Computed values

[DFT (r2SCAN)] IrPd5 (Cmmm): unit cell volume = 177.4 Å³, number of formula units Z = 2